Calculated properties

Within r2SCAN, ZrTiCo4 [F-43m] is found to have a magnetic moment of 4.10 μB/formula unit.
Fe3NiBeSi3 [R3] was studied in r2SCAN, where its magnetic moment equals 4.19 μB/formula unit.
Within revPBE, CoBr2 [P-3m1] (remark: it relaxed far from the starting structure; in its own antiferromagnetic order) is found to have a magnetic moment of 0.00 μB/formula unit.
La2VAl3 [R-3m] was studied in r2SCAN, where its magnetic moment equals 0.00 μB/formula unit.
Sr3FeO [Pm-3m] was studied in PBEsol (remark: another spin order may be lower), where its total magnetic moment equals 2.33 μB/formula unit.
KCa14B5N15 [P4/m] was studied in r2SCAN (remark: the magnetic order is undecided), where its magnetic moment equals 0.99 μB per formula unit.
Within r2SCAN, Fe5Co3Al20 [Amm2] is found to have a total magnetic moment of 2.32 μB/formula unit.
LaHf2Os2 [I4/mmm] was studied in r2SCAN, where its magnetic moment equals 0.00 μB per formula unit.
Au5RuSb5BrF36 [P-1] was studied in r2SCAN+rVV10 (remark: the magnetic order is undecided), where its total magnetic moment equals 3.00 μB per formula unit.
Rh2Te3 [Pbcn] was studied in PBE, where its net magnetic moment per f.u. equals 0.00 μ_B.
Within vdW-DF-C09, HfZrVS6 [R3] (remark: another spin order may be lower) is found to have a net magnetic moment per f.u. of 1.00 μ_B.
Within HSE06+D3, L21-Ni2TiAl is found to have a net magnetic moment of 0.61 μB per formula unit.
BaCrF6 [C2/m] was studied in r2SCAN+U, where its total spin moment per formula unit equals 2.0 μB.
Within r2SCAN, YAl(BO3)2 [R-3] is found to have a total spin moment of 0.00 μB/formula unit.
Li2RhAs [F-43m] was studied in PBEsol, where its magnetic moment equals 0.00 μB/formula unit.
BaNd2ZnO5 [I4/mcm] was studied in r2SCAN (remark: 4f moments left out), where its net magnetic moment equals 0.00 μB per formula unit.
Within PBEsol, TiWN3 [Cmcm] is found to have a magnetic moment of 0.00 μB/formula unit.
Fe7Au [P4/mmm] was studied in r2SCAN, where its magnetic moment per formula unit equals 0.00 μB.
Within r2SCAN+rVV10, Sr5Al2Sb6 [Pbam] is found to have a magnetic moment of 0.00 μB per formula unit.
V4Co2AlB12 [Immm] was studied in r2SCAN, where its total spin moment equals 0.00 μB per formula unit.
Within r2SCAN, Pd2HfIn [Fm-3m] is found to have a total spin moment of 0.00 μB per formula unit.
(CH4)(S8) [Imm2] was studied in r2SCAN+rVV10, where its total spin moment equals 0.00 μB/formula unit.
Within PBE+U, CuSb2VO6 [P21/c] is found to have a total magnetic moment of 0.00 μB per formula unit.
Within PBE, Li5Ni3N3 [P-62m] is found to have a magnetic moment of 0.00 μB/formula unit.